DFT-PBEsol gives the (010) surface of Ru2AgCu3 (Amm2) (3.8 Å film) a DOS near E_F (about ±0.2 eV) of 1.668 states/eV per atom.
DFT-r2SCAN gives Ru2SbTe3 (Pm) a ħω_p (intraband, unscreened) of 2.03 eV, an unscreened plasma energy (minimum over polarisation directions) of 1.58 eV, a lowest-energy plasmon of 19.60 eV, a fraction of incident sunlight absorbed by an opaque specimen of 56 %, a fraction of daylight transmitted by a 10-nm-thick film of 25 % and a width of the photon-energy range with hyperbolic dispersion of 0.00 eV.
Experimentally, CuSe (P63/mmc) has a formation enthalpy of -39.5 kJ/mol (298 K). r2SCAN+rVV10 predicts that CuSe (F-43m) has a ΔH_f of -0.17 eV atom⁻¹.
DFT-r2SCAN gives B2CaS4 (Cc) a bulk/shear modulus ratio of 1.89, a P-wave velocity V_P of 5.19 km/s, a transverse sound velocity of 2.89 km/s, a mean sound speed of 3.22 km/s, a θ_D of 359 K and a minimum lattice thermal conductivity of 0.86 W/m·K.
DFT-HSE06 predicts that Ca2O4Ti (Pnma) has a theoretical electronic band gap of 5.83 eV.
DFT-r2SCAN gives Zr10GeBi6 (P-31m) a real permittivity ε′ at 633 nm of 1.8 and an imaginary relative permittivity (2nk) at 633 nm of 19.
DFT (LDA) gives Ag3S3SeV (R3m) a hole effective mass (harmonic mean over directions) of 0.611 m₀.
DFT-r2SCAN gives the (001) surface of CsDySiS4 (P212121) a surface energy of 0.16 J/m2.
r2SCAN+rVV10 gives C7H7CoNO6 (C2/c) a mean N on-site force constant of 624 N/m, a mean H on-site force constant of 249 N/m, a mean Co on-site force constant of 172 N/m, a mean C on-site force constant of 819 N/m and a mean O on-site force constant of 467 N/m.
DFT (LDA) gives MgZnIn (F-43m) a lowest zone-center optical phonon frequency (negative if imaginary) of 152.0 cm⁻¹.
DFT-r2SCAN gives GeHf (Fm-3m) an interband imaginary permittivity ε″ at 0.5 eV of 40, an interband imaginary permittivity ε″ at 0.75 eV of 34, an interband imaginary permittivity ε″ at 1 eV of 26, an interband imaginary permittivity ε″ at 1.25 eV of 22, an interband imaginary permittivity ε″ at 1.5 eV of 21 and an interband imaginary permittivity ε″ at 2 eV of 18.
DFT-r2SCAN gives Ca2GaMg3 (Cm) an average QTAIM atomic volume of Ca of 17.3 Å^3, an average QTAIM atomic volume of Mg of 25.6 Å^3 and an average QTAIM atomic volume of Ga of 50.5 Å^3.
r2SCAN with spin–orbit coupling gives negative charge carriers (e⁻) in P3RbZn4 (P4/mmm) (remark: The undoped crystal's own electrons and holes change the coefficient by 10 μV/K or more up to 10¹⁸ per cm³ at 600 K and up to 10¹⁹ at 900 K, and the second set's often at heavier doping and lower temperature too. Those values hang on the gap, and on giving electrons and holes the same relaxation time. r2SCAN usually makes a gap too narrow. HSE06 gives these bands a gap of 0.96 eV) a Seebeck coefficient α for a doping density of 1e+18/cm³ at 900 K of -145 μV/K, a Seebeck coefficient α for a doping density of 1e+19/cm³ at 900 K of -221 μV/K and a Seebeck coefficient α for a doping density of 1e+20/cm³ at 900 K of -123 μV/K.
DFT-r2SCAN gives the 193Ir Mössbauer resonance in GaIrY2 (P4/mmm) an iridium isomer shift referenced to metallic iridium of 1.29 mm/s.
r2SCAN+rVV10 predicts that CoCsRhSe3 (P21/m) has a mean atomic volume of 24.8 Å³ per atom.
MS-B86bl gives MoNNb (P4/nmm) a mean atomic volume of 12.4 Å³ per atom.